hybrid DFT (HSE06) run on corundum-type Mg4Ta2O9 (remark: the highest of several in any direction) finished: LO phonon at Γ = 819 cm⁻¹
DFT-LDA run on ErPO4 (erbium phosphate) [I41/amd] (remark: the highest of several in any direction) finished: LO phonon at Γ = 1194 cm⁻¹